r2SCAN run on NaPrO2 (I41/amd), at 300 K finished: Λ_median of heat-carrying phonons = 54 nm, κ-weighted median phonon speed = 2.8 km/s, τ_median of heat-conducting phonons = 14 ps